{"formula": "triclinic RuScAg2O5", "sg": "No. 1", "xc": "DFT (r2SCAN)", "volume per atom [Å³ per atom]": 13}